Formula & Symmetry & Theory & Result \\
\hline
tetragonal Y5Rh2Bi & I4/mcm & r2SCAN meta-GGA & elastic shear modulus 18.4 GPa; modulus of elasticity 50.2 GPa; Poisson's coefficient ν 0.36; density 6.89 g/cm³; inverse volume compressibility 57.8 GPa; elastic anisotropy index Aᵁ 0.77 \\
hexagonal ThRhP & P63/mmc & r2SCAN meta-GGA & maximum ρλ over the transport axes 53.2 ×10⁻¹⁶ Ω m² \\
BaPtIn3 & P4/nmm & HSE06 hybrid DFT & computed band gap 0.00 eV \\
TiAuIn & F-43m & DFT-LDA & softest optical mode frequency at q = 0 (negative if unstable) 174.1 cm^-1 \\